Computed values

formula & space group & functional & remark & result \\
\hline
triclinic SrIn(BF4)F2 & No. 1 & r2SCAN and r2SCAN+rVV10 & signs depend on the cell's orientation & Pockels coefficient r51 0.86 pm/V; Pockels coefficient r22 -0.65 pm/V; Pockels coefficient r41 -0.63 pm/V; Pockels coefficient r32 -0.53 pm/V; Pockels coefficient r62 0.44 pm/V; Pockels coefficient r33 -0.42 pm/V \\
tetragonal ordered Mg0.8Cd0.2S & No. 119 & DFT (r2SCAN) & signs depend on the cell's orientation & Pockels coefficient r51 0.67 pm/V; Pockels coefficient r13 0.58 pm/V \\
CuAu-ordered Ga2AsP & P-4m2 & DFT (r2SCAN) & signs depend on the cell's orientation & Pockels coefficient r51 -1.76 pm/V; Pockels coefficient r13 -1.75 pm/V \\
monoclinic Sn3GeO5 & No. 4 & DFT (r2SCAN) & signs depend on the cell's orientation & Pockels coefficient r63 5.04 pm/V; Pockels coefficient r61 4.45 pm/V; Pockels coefficient r41 1.44 pm/V; Pockels coefficient r43 0.96 pm/V; Pockels coefficient r22 0.94 pm/V; Pockels coefficient r52 -0.86 pm/V \\
NbOF3 & P212121 & DFT (r2SCAN) & signs depend on the cell's orientation & Pockels coefficient r63 2.57 pm/V; Pockels coefficient r52 1.45 pm/V; Pockels coefficient r41 1.15 pm/V \\
cubic ZrOSe & No. 198 & DFT (r2SCAN) & signs depend on the cell's orientation & Pockels coefficient r41 -3.08 pm/V \\
Hf3O3N2 & Cm & DFT (r2SCAN) & signs depend on the cell's orientation & Pockels coefficient r23 1.88 pm/V; Pockels coefficient r53 -1.64 pm/V; Pockels coefficient r11 1.24 pm/V; Pockels coefficient r31 -1.05 pm/V; Pockels coefficient r42 1.01 pm/V; Pockels coefficient r62 1.00 pm/V \\
triclinic CeHf7O16 & No. 1 & DFT (r2SCAN) & signs depend on the cell's orientation & Pockels coefficient r32 -5.07 pm/V; Pockels coefficient r31 -4.24 pm/V; Pockels coefficient r61 3.48 pm/V; Pockels coefficient r12 3.13 pm/V; Pockels coefficient r62 2.58 pm/V; Pockels coefficient r43 -1.43 pm/V \\
cubic In7RhGeO8 & No. 216 & DFT (r2SCAN) & signs depend on the cell's orientation & Pockels coefficient r41 -5.15 pm/V \\
AgTaP2O6(P2O7) & P212121 & DFT (r2SCAN) & signs depend on the cell's orientation & Pockels coefficient r52 1.21 pm/V; Pockels coefficient r63 -1.03 pm/V; Pockels coefficient r41 0.48 pm/V \\
monoclinic KBPO4F & No. 9 & DFT (r2SCAN) & signs depend on the cell's orientation & Pockels coefficient r33 -0.29 pm/V; Pockels coefficient r51 0.21 pm/V; Pockels coefficient r23 0.19 pm/V; Pockels coefficient r13 -0.14 pm/V \\
rhombohedral CdIn4P4S & No. 160 & r2SCAN and r2SCAN+rVV10 & signs depend on the cell's orientation & Pockels coefficient r33 -3.06 pm/V; Pockels coefficient r22 2.35 pm/V; Pockels coefficient r51 1.82 pm/V; Pockels coefficient r13 1.77 pm/V \\
monoclinic CaAlSiN3 & No. 4 & DFT (r2SCAN) & signs depend on the cell's orientation & Pockels coefficient r32 -0.12 pm/V; Pockels coefficient r63 0.10 pm/V \\